Simulation summary

Mg2YPd2 (space group I4/mmm) by DFT-HSE06 (remark: without LO-TO splitting) → top zone-centre optical mode 337 cm^-1
TaNbCo2Sn2 (space group Pm) by DFT-HSE06 → theoretical direct band gap 1.53 eV, theoretical band gap in the presence of spin-orbit coupling 1.43 eV, theoretical minimum direct band gap with spin-orbit coupling 1.50 eV
In2O3 (space group C2/m), external pressure of 10 GPa by MS2 → effective mass of electrons 0.15 m₀ [experiment: In2O3 (Ia-3) at ambient pressure: electron mass = 0.3 m_e (crystalline)]
Zn3RhSc4 (space group P4/mmm) by DFT-r2SCAN → ρλ product along the least favorable axis 13.7 ×10⁻¹⁶ Ω m²
Li3VO4·8H2O (space group P1), electrons by HSE06 + SOC (remark: The electrons are so heavy that they may hop rather than move in bands, which the calculation assumes) → maximum power factor per unit relaxation time (PF/τ) at 300 K 5.4 ×10¹⁰ W/(m K² s), maximum power factor per unit relaxation time (PF/τ) at 600 K 3.9 ×10¹⁰ W/(m K² s), maximum power factor per unit relaxation time (PF/τ) at 900 K 2.9 ×10¹⁰ W/(m K² s)
tetragonal MnO2 (110) with a tetragonal CuAlSe2 (101) overlayer by r2SCAN+rVV10 with HSE06 band edges → valence band step from the substrate to the film 0.68 eV, conduction band step from the substrate to the film 1.22 eV
AgZrSnS4 (space group Imma) by DFT-HSE06 → theoretical band gap in the presence of spin-orbit coupling 0.00 eV
VNbB8 (space group C2/m) by DFT-PBEsol (remark: doubtful: it relaxed to a cell whose proportions differ from the given one's by over 8%) → enthalpy of formation -0.20 eV/atom
hexagonal ZrO, for T = 600 K by DFT-r2SCAN (remark: metallic, and in good metals electrons carry most of the heat; the lattice part leaves out scattering by electrons, so may be too high) → κ_lat 17 W/(m·K), lattice contribution to thermal conductivity in the isotopically pure limit 18 W/(m·K), lattice thermal conductivity of a polycrystal with 100 nm grains 12 W/(m·K), lattice contribution to the thermal diffusivity 5.6 mm²/s, CV per unit volume 3.03 MJ/(m³ K), anharmonic phonon linewidth as a percentage of phonon frequency (weighted by heat capacity) 0.94
HfY3N4 (space group Cmmm), (201) surface by DFT-r2SCAN → surface energy γ 1.22 J/m²
NaLaSrSSe2 (space group Cmcm), constrained to the SrLaAgSSe2 lattice by DFT-PBEsol → min. optical phonon freq. at Γ (imag. as negative) 38.01 cm^-1
ordered CaSn2Se1.5S1.5 (space group P2/m), superlattice with 1/1 periodicity by DFT-PBEsol (remark: doubtful: the gap is so narrow that the bands may be inverted) → effective mass of electrons 0.16 m₀
PdSc2Si2 (space group P4/mbm), (100) surface, 9.5 Å thick layer by DFT (LDA) → density of states within about 0.2 eV of the Fermi energy 0.689 states/eV per atom
ThHTeBr (space group R3m) by r2SCAN+rVV10 shifted to the HSE06 gap → no(589 nm) 2.94, index of refraction along c at a wavelength of 589 nm 2.70
TiSi4C5 (space group I-4), +3.6% biaxial strain parallel to (001), zero out-of-plane strain by DFT-HSE06 → theoretical Eg^dir 2.907 eV
Ni2Ca3 (space group R-3) by DFT-r2SCAN → bare conduction-electron plasma energy Ep 2.25 eV, lowest principal unscreened plasma frequency 1.95 eV, position of the lowest plasmon resonance 9.91 eV, −Re(ε)/Im(ε) at a wavelength of 633 nm 0.26, opaque-surface solar absorptance α_sol 41 %, luminous transmittance T_lum for a 10 nm thin film 32 %
2H-Ge0.5Si0.5, holes in the valence band by r2SCAN + SOC (remark: The undoped crystal's own electrons and holes change the coefficient by 10 μV/K or more up to 10¹⁸ per cm³ at 600 K and up to 10¹⁹ at 900 K, and the second set's often at heavier doping and lower temperature too. Those values, of which some even have their sign reversed, hang on the gap, and on giving electrons and holes the same relaxation time. r2SCAN usually makes a gap too narrow. HSE06 gives these bands a gap of 0.91 eV) → maximum PF/τ at 300 K with a Seebeck coefficient of at least 100 μV/K in magnitude 3.9 ×10¹⁰ W/(m K² s), maximum PF/τ at 600 K with a Seebeck coefficient of at least 100 μV/K in magnitude 12 ×10¹⁰ W/(m K² s), maximum PF/τ at 900 K with a Seebeck coefficient of at least 100 μV/K in magnitude 26 ×10¹⁰ W/(m K² s)
Zn3CrP4 (space group P1) by r2SCAN+rVV10 → mean atomic volume 16.2 Å^3/atom
Ga2ZnZr2 (space group C2/m) by DFT-r2SCAN → ε1 at 633 nm 3.5, optical dielectric constant (imaginary part, 633 nm) 19
HgPbK2F8 (space group P2/m) by r2SCAN + SOC → r²SCAN bandgap including SOC 3.19 eV
Au3Pt, thin (110)-oriented layer, film thickness ~8 Å, {100}-oriented with respect to the parent cubic axes by DFT-PBEsol → electron work function 5.38 eV
GaPtO4 (space group I41md), for T = 600 K by DFT-r2SCAN → lattice thermal conductivity (κl) along [100] 9.4 W/(m·K), b-axis lattice thermal conductivity 9.4 W/(m·K), c-axis lattice thermal conductivity 11 W/(m·K)
La2Zr2O7 (space group Cmc21), electrons by HSE06 + SOC → maximum power factor per unit relaxation time (PF/τ) at 300 K 5.7 ×10¹⁰ W/(m K² s), maximum power factor per unit relaxation time (PF/τ) at 600 K 11 ×10¹⁰ W/(m K² s), maximum power factor per unit relaxation time (PF/τ) at 900 K 15 ×10¹⁰ W/(m K² s)
C10H22CoN4O16P4 (space group P-1) by r2SCAN+U+rVV10 → main component Vzz of the EFG tensor at Co 9.92 ×10²¹ V/m², Co-site field-gradient asymmetry parameter 0.46, magnitude of e²qQ/h at the Co site 101 MHz, highest ν_NQR(Co) 21.1 MHz